Simulation summary

Ag2 Ga3 La3 Ni1 [P-62m, #189] by PBEsol => volume of the unit cell 193.3 Å³, number of atoms in the cell 9
Nb2RhNiCu2Al2 [P-4m2] by HSE06 => unit cell volume 111.9 Å³, number of atoms in the cell 8
kesterite CuAgZnSnS4 by LDA => unit cell volume (Z = 2) 323.5 Å³
Hf1 S4 Zr1 [I-4m2, #119] by PBE => unit cell volume 282.5 Å³, number of atoms in the cell 12
As3 In6 P2 Sb1 [Pmm2, #25] by r²SCAN+rVV10 => unit cell volume (12 atoms) 338.4 Å³
hexagonal Co3N by r2SCAN => cell volume 77.36 Å³, number of atoms in the cell 8
Ga2 In1 S3 Sc6 [C2/m, #12] by r2SCAN => cell volume 474.1 Å³, number of formula units Z 2
ZnCdTi3O8 [R3m] by r2SCAN => unit-cell volume (hexagonal axes) 469.7 Å³, number of atoms in the cell 39, volume per atom 12.04 Å³